Task: estimate the SCAN result for CoAgCu (I4mm) (remark: another spin order may be lower).
Answer: magnetic moment 1.78 μB/formula unit